[DFT (PBEsol)] rhombohedral Be2Zn5Se2Te5 in R3m: theoretical smallest direct gap = 0.967 eV